Computed values

* tetragonal strontium carbide in I4/mmm, -3% uniaxial deformation along [110]: PET-OMAD-S (machine-learned potential) energy relative to the unstrained structure 5.159 meV per atom, uniaxial stress σ (positive in tension) -3.167 GPa
* trigonal InGaAlP3 in P3m1, +0.8% uniaxial deformation along [0001]: PET-OMAD-S+D3(BJ) (machine-learned potential) κl,avg (300 K) 30.64 W/m·K, 300 K lattice thermal conductivity (LTC) transverse to the c axis 34.80 W/m·K, lattice thermal conductivity κL along c at 300 K 22.34 W/m·K, mean κ_lat of the monoisotopic crystal at T = 300 K 31.14 W/m·K
* tetragonal Hf3Te2 in I4/mmm: r²SCAN+rVV10 sliding barrier ΔE_slide 7.36 meV Å⁻², barrier height for layer gliding (at the higher-barrier gap where there are two) 7.36 meV Å⁻²
* hexagonal ScAuGe in P6_3mc: PBEsol orientationally averaged unscreened plasma frequency 1.523 eV, Drude plasma frequency for light polarized in the basal plane 1.672 eV, c-axis Drude plasma frequency 1.170 eV, product of resistivity and electron mean free path, averaged over directions 74.49 10⁻¹⁶ Ω m², resistivity–mean free path product in the basal plane 75.27 10⁻¹⁶ Ω m², (ρλ)_c 73.00 10⁻¹⁶ Ω m²
* tetragonal LaFe3P in P4/nmm: PBE max. atomic moment 2.53 μB, magnetisation μ0M 0.00 T, abs(P(EF)) 0.0 %, energy change from FM to the most stable non-FM ordering -1.2 meV per magnetic atom
* Ba2Sn in Pnma: PBE crystal density 4.88 g/cc, energy relative to the most stable decomposition products -58 meV per atom, cohesive energy of the solid 2.94 eV/atom, electronic DOS g(EF) 0.01 per eV per atom
* monoclinic K3Zn2Fe2S6 in C2/m: r2SCAN crystal density 2.98 g/cc, energy relative to the most stable decomposition products 53 meV per atom, cohesive energy of the solid 3.54 eV/atom
* triclinic Si6C5Ge in P1, Ge_C[0] (site 1 of 5), 24 atoms per supercell: PBE+D3(BJ) average DOS within approximately ±0.4 eV of the Fermi level 0.118 states/eV per atom
* Aurivillius-phase barium bismuth niobate: HSE06 calculated electronic band gap 2.87 eV; vs measured: band gap 3.3 eV (tetragonal)
* scheelite-type silver pertechnetate, under an applied pressure of 3 GPa: PBE calculated smallest valence-to-conduction band gap at the same k-point 1.611 eV
* cubic Hg3BeTe4 in P-43m: r²SCAN+rVV10 formation energy from the elements -0.21 eV/atom
* PbSb2O6-type SrSb2O6 in P-31m: PBEsol (remark: without LO-TO splitting) ω_max(Γ) 648 cm^-1
* hexagonal CaRuRhZn3 in P6/mmm: r2SCAN crystal density 7.30 g/cc, energy relative to the most stable decomposition products 40 meV per atom, cohesive energy of the solid 3.34 eV/atom, electronic DOS g(EF) 0.50 per eV per atom
* LuAgIn in P-62m: r2SCAN crystal density 10.00 g/cc, cohesive energy of the solid 3.63 eV/atom, electronic DOS g(EF) 0.28 per eV per atom
* monoclinic Y2MgPtO6 in P2_1/c, spin-restricted: r²SCAN+rVV10 crystal density 7.19 g/cc, cohesive energy of the solid 6.21 eV/atom
* tetragonal CsAuI3 perovskite: HSE06 calculated lowest direct bandgap 0.80 eV; vs measured: optical gap 1.31 eV (distorted perovskite, optical reflectivity)